DFT results

## Co2AgAl2 (space group C2/m)
PBEsol+DMFT results
electronic specific-heat coefficient γ: 39.230 mJ/(mol K²)